First-principles data

r2SCAN+rVV10 predicts that Hf₀.₈₁Al₀.₁₂Si₀.₀₇O₁.₆₉N₀.₁₇ glass (remark: a learned potential made the glass) has a mass density of 8.519 g/cm3, a Young's modulus (Y) of 147.931 GPa, an average cation coordination of 5.967, a mean bond length of 2.063 Å and an E_form of -3.412 eV atom⁻¹.
r2SCAN meta-GGA predicts that Ga₄Np [Imma] has a ρ of 9.05 g/cm3, an E_compound − E_competing phases of 6 meV/atom, a cohesive energy per atom of 3.53 eV atom⁻¹ and a N(E_F) of 0.28 per eV per atom.
r2SCAN+rVV10 gives B₃AsP₂ [Cmc2₁] a ρ of 3.83 g/cm3, an E_compound − E_competing phases of 19 meV/atom and a cohesive energy per atom of 5.20 eV atom⁻¹.
r2SCAN+rVV10 gives amorphous Ge21P6Se65S8 (remark: a learned potential made the glass) a mass density of 3.926 g/cm3, a Young's modulus (Y) of 14.103 GPa, an average coordination number of 2.483, a mean bond length of 2.345 Å and an E_form of -0.130 eV atom⁻¹.
Measurements on AlNaSiO4 (nepheline, P63) find a density of 2.62 g/cm³. r2SCAN+rVV10 gives low carnegieite (AlNaSiO₄) a ρ of 2.58 g/cm3, an E_compound − E_competing phases of -3 meV/atom and a cohesive energy per atom of 6.01 eV atom⁻¹.
r2SCAN meta-GGA predicts that Ir₃MgLa₂Sb₄ [P-4m2] has a ρ of 9.99 g/cm3.
r2SCAN+rVV10 gives Al₂O₃–SrO–ZrO₂ glass (58.7 mol% Al₂O₃, 23.8 mol% SrO, 17.5 mol% ZrO₂) (remark: a learned potential made the glass) a mass density of 3.58 g/cm3.
r2SCAN+rVV10 gives Al₂Ge₅O₁₃ [C2/c] a ρ of 5.75 g/cm3, an E_compound − E_competing phases of 26 meV/atom and a cohesive energy per atom of 5.49 eV atom⁻¹.
r2SCAN+rVV10 gives Si₆Se₉₄ glass (at.%) (remark: a learned potential made the glass) a mass density of 4.06 g/cm3.
r2SCAN meta-GGA gives IrCaO₃F [Pca2₁] a ρ of 6.76 g/cm3, an E_compound − E_competing phases of 30 meV/atom and a cohesive energy per atom of 5.19 eV atom⁻¹.
r2SCAN+D3(BJ) gives Hf2N2AtBr [C2/c] a ρ of 7.909 g/cm3, a ⟨d_NN⟩ of 2.377 Å, a lattice parameter along the a axis of 7.290 Å, a unit cell dimension b of 19.00 Å, a unit-cell parameter c of 5.476 Å and a β angle of the conventional unit cell of 131.6 degrees.
In the lab, Nd2O2(CO3) (P63/mmc) shows a density of 5890 kg/m³. HSE06 hybrid DFT gives neodymium dioxymonocarbonate [Cmcm] a ρ of 5.82 g/cm3 and an E_compound − E_competing phases of -37 meV/atom.